{"formula": "B₃CrMn", "sg": "Cmcm, no. 63", "xc": "r2SCAN, harmonic, at constant volume", "r²SCAN-calculated harmonic lattice heat capacity Cv at 298 K [J/(mol K)]": 80.5}
{"formula": "CaRh₂Si", "sg": "P6₃/mmc, no. 194", "xc": "r2SCAN, harmonic, at constant volume", "r²SCAN-calculated harmonic lattice heat capacity Cv at 298 K [J/(mol K)]": 92.0}
{"formula": "rock-salt CHf", "measured": "heat capacity 37.28 J/(mol K) (295.35 K, zone-refined)", "xc": "r2SCAN, harmonic, at constant volume", "r²SCAN-calculated harmonic lattice heat capacity Cv at 298 K [J/(mol K)]": 37.6}
{"formula": "Cu₂Ti₃", "sg": "P4/nmm, no. 129", "xc": "r2SCAN, harmonic, at constant volume", "r²SCAN-calculated harmonic lattice heat capacity Cv at 298 K [J/(mol K)]": 115.5}
{"formula": "CaO₃Ru", "sg": "Pnma, no. 62", "xc": "r2SCAN, harmonic, at constant volume", "r²SCAN-calculated harmonic lattice heat capacity Cv at 298 K [J/(mol K)]": 99.5}
{"formula": "BOTi₃", "sg": "Cmcm, no. 63", "xc": "r2SCAN, harmonic, at constant volume", "r²SCAN-calculated harmonic lattice heat capacity Cv at 298 K [J/(mol K)]": 98.0}
{"formula": "Ni₂₀P₆Ti₃", "sg": "Fm3̄m, no. 225", "xc": "r2SCAN, harmonic, at constant volume", "r²SCAN-calculated harmonic lattice heat capacity Cv at 298 K [J/(mol K)]": 644}
{"formula": "Ba₃Li₁₆Te₁₁", "sg": "R3̄m, no. 166", "xc": "r2SCAN+rVV10, harmonic, at constant volume", "r²SCAN-calculated harmonic lattice heat capacity Cv at 298 K [J/(mol K)]": 687}
{"formula": "Al₆PdSr", "sg": "P4/mmm, no. 123", "xc": "r2SCAN, harmonic, at constant volume", "r²SCAN-calculated harmonic lattice heat capacity Cv at 298 K [J/(mol K)]": 180.8}
{"formula": "Hf2Pd3Zn", "sg": "P4mm", "xc": "r2SCAN, harmonic, at constant volume", "r²SCAN-calculated harmonic lattice heat capacity Cv at 298 K [J/(mol K)]": 144.6}
{"formula": "F₅Li₄Na", "sg": "R3̄m, no. 166", "xc": "r2SCAN, harmonic, at constant volume", "r²SCAN-calculated harmonic lattice heat capacity Cv at 298 K [J/(mol K)]": 207}
{"formula": "CSnTi₂ MAX phase", "xc": "r2SCAN, harmonic, at constant volume", "r²SCAN-calculated harmonic lattice heat capacity Cv at 298 K [J/(mol K)]": 81.2}
{"formula": "Y2ZrN3", "sg": "I4/mmm", "xc": "r2SCAN, harmonic, at constant volume", "r²SCAN-calculated harmonic lattice heat capacity Cv at 298 K [J/(mol K)]": 121.8}
{"formula": "BaMgO₂", "sg": "P3₁21, no. 152", "xc": "r2SCAN, harmonic, at constant volume", "r²SCAN-calculated harmonic lattice heat capacity Cv at 298 K [J/(mol K)]": 82.0}
{"formula": "Ga₄HfMg₃Ni₈", "sg": "Pm3̄m, no. 221", "xc": "r2SCAN, harmonic, at constant volume", "r²SCAN-calculated harmonic lattice heat capacity Cv at 298 K [J/(mol K)]": 371}
{"formula": "rocksaline MgN₂W", "xc": "r2SCAN, harmonic, at constant volume", "r²SCAN-calculated harmonic lattice heat capacity Cv at 298 K [J/(mol K)]": 68.0}
{"formula": "Al₂OY₄", "sg": "I4/mmm, no. 139", "case": "element: O", "xc": "r2SCAN, harmonic, at constant volume", "r²SCAN-calculated harmonic lattice heat capacity Cv at 298 K [J/(mol K)]": 161.0}
{"formula": "Al₆O₁₂Sr₄Te", "sg": "I4̄3m, no. 217", "xc": "r2SCAN, harmonic, at constant volume", "r²SCAN-calculated harmonic lattice heat capacity Cv at 298 K [J/(mol K)]": 414}
{"formula": "NiPb₁₅S₃₂", "sg": "I4, no. 79", "xc": "r2SCAN, harmonic, at constant volume", "r²SCAN-calculated harmonic lattice heat capacity Cv at 298 K [J/(mol K)]": 1114}
{"formula": "Nb3Al2C", "sg": "P4132", "xc": "r2SCAN, harmonic, at constant volume", "r²SCAN-calculated harmonic lattice heat capacity Cv at 298 K [J/(mol K)]": 125.4}
{"formula": "MnPdAs", "sg": "P-62m", "xc": "r2SCAN, harmonic, at constant volume", "r²SCAN-calculated harmonic lattice heat capacity Cv at 298 K [J/(mol K)]": 72.0}
{"formula": "B1 BaO", "measured": "heat capacity 47.78 J/(mol K)", "xc": "r2SCAN, harmonic, at constant volume", "r²SCAN-calculated harmonic lattice heat capacity Cv at 298 K [J/(mol K)]": 47.0}
{"formula": "HfTe₄", "sg": "P4/mcc, no. 124", "xc": "r2SCAN, harmonic, at constant volume", "r²SCAN-calculated harmonic lattice heat capacity Cv at 298 K [J/(mol K)]": 122.0}
{"formula": "AlCa₃N₃", "sg": "P2₁/c, no. 14", "xc": "r2SCAN, harmonic, at constant volume", "r²SCAN-calculated harmonic lattice heat capacity Cv at 298 K [J/(mol K)]": 137.2}
{"formula": "OSr₂Te", "sg": "P4/nmm, no. 129", "xc": "r2SCAN+rVV10, harmonic, at constant volume", "r²SCAN-calculated harmonic lattice heat capacity Cv at 298 K [J/(mol K)]": 92.8}
{"formula": "Al₉Co₂La", "sg": "P6/mmm, no. 191", "xc": "r2SCAN, harmonic, at constant volume", "r²SCAN-calculated harmonic lattice heat capacity Cv at 298 K [J/(mol K)]": 263}
{"formula": "Sc₅SiTe₄", "sg": "I4/m, no. 87", "xc": "r2SCAN+rVV10, harmonic, at constant volume", "r²SCAN-calculated harmonic lattice heat capacity Cv at 298 K [J/(mol K)]": 235}
{"formula": "CsCl-type GaIr", "sg": "Pm3̄m, no. 221", "xc": "r2SCAN, harmonic, at constant volume", "r²SCAN-calculated harmonic lattice heat capacity Cv at 298 K [J/(mol K)]": 47.6}
{"formula": "Ga₂₆N₂₇Zn", "sg": "F4̄3m, no. 216", "case": "element: N", "xc": "r2SCAN, harmonic, at constant volume", "r²SCAN-calculated harmonic lattice heat capacity Cv at 298 K [J/(mol K)]": 950}
{"formula": "BeO₃Zn₂", "sg": "Cmc2₁, no. 36", "xc": "r2SCAN+rVV10, harmonic, at constant volume", "r²SCAN-calculated harmonic lattice heat capacity Cv at 298 K [J/(mol K)]": 105.0}
{"formula": "Zr2Sb", "sg": "I4/mmm", "xc": "r2SCAN, harmonic, at constant volume", "r²SCAN-calculated harmonic lattice heat capacity Cv at 298 K [J/(mol K)]": 71.4}
{"formula": "Ga₃O₁₄Si₂Sr₃Ta", "sg": "P321, no. 150", "xc": "r2SCAN, harmonic, at constant volume", "r²SCAN-calculated harmonic lattice heat capacity Cv at 298 K [J/(mol K)]": 416}